Computed values

Compound & Space group & Theory & Result \\
\hline
LiMgGeSi2N5 & P21 & DFT-r2SCAN & volume of the unit cell 207.4 Å³; number of formula units Z 2 \\
LaPd2Sn2 & C2/m & MACE-MPA-0 (machine-learned potential) & volume of the unit cell (10 atoms) 236.7 Å³ \\
CoPS & Pmn21 & DFT-r2SCAN & volume of the unit cell 80.71 Å³; number of atoms in the cell 6; volume per atom 13.45 Å³ \\
RhCo & P-6m2 & DFT-PBEsol & volume of the unit cell 24.59 Å³; number of atoms in the cell 2 \\
Li2AgO2 & C2/m & DFT-HSE06 & volume of the unit cell 103.6 Å³; number of atoms in the cell 10; volume per atom 10.36 Å³ \\
CsGaS2 & I-42d & DFT-PBE & volume of the unit cell 473.8 Å³; number of atoms in the cell 16 \\
defect chalcopyrite zinc aluminum selenide & - & r2SCAN+rVV10 & volume of the unit cell (14 atoms) 332.5 Å³ \\
cubic spinel cadmium indium oxide & - & MACE-MPA-0 (machine-learned potential) & volume of the unit cell 809.5 Å³; number of atoms in the cell 56; volume per atom 14.46 Å³ \\